Computed values

NbNi6Ta (P4/mmm), (001)-oriented surface, NM calculation by DFT-r2SCAN => surface energy 2.60 J/m²
NTa3 (Immm), (010)-oriented surface by r2SCAN+rVV10 => surface energy 2.71 J/m²
YMgO (Cmce), (311) surface by DFT-r2SCAN => surface energy 0.81 J/m²
MgSc2Si2 (P4/mbm), (201)-oriented surface, Si-terminated, with Sc beneath by DFT-r2SCAN => surface energy 1.40 J/m²
Co3PdNi2 (P4/mmm), (110) surface, 7.1 Å film by PET-OMat-S (machine-learned potential) => surface energy 2.08 J/m²
B2CSc2 (R-3m), (20-25)-oriented surface by DFT-r2SCAN => surface energy 2.19 J/m²
PtSbSe (Pmn2_1), (010)-oriented surface, 5.2 Å thin film by BEEF-vdW (remark: doubtful: it includes the strain energy of another functional's geometry) => surface energy 1.21 J/m²
FrAt (Pm-3m), (110) surface, 9.9 Å film by DFT-HSE06 => surface energy 0.10 J/m²
AgDyPb (P6_3mc), (10-10)-oriented surface, terminated by half a layer of Dy, with AgPb beneath by DFT-r2SCAN => surface energy 1.26 J/m²
Cs2S4W (Pnma), (100)-oriented surface, CsS-terminated, with CsS2 beneath by r2SCAN+rVV10 => surface energy 0.26 J/m²
Mg5Pt6Al (Immm), (001) surface, 18.7 Å film by r2SCAN+SOC (remark: doubtful: it includes the strain energy of another functional's geometry) => surface energy 1.57 J/m²
BeMgTe2 (Pna2_1), (320)-oriented surface by DFT-r2SCAN => surface energy 0.34 J/m²